First-principles data

## C14 Laves phase ScTc2 (P63/mmc), spin-orbit: if heavy
r²SCAN results
r2SCAN logarithmically averaged phonon energy ħω_log, with the spin-orbit coupling correction if any: 12.1 meV
clean-limit London penetration depth: 73 nm
r2SCAN superconducting coherence length in the clean limit, including any spin-orbit correction: 7 nm
superconducting gap variation across the Fermi surface (r2SCAN, SOC-corrected where applicable): 48 %
λ × mean-squared phonon energy from r2SCAN (SOC correction included, if any): 434 meV²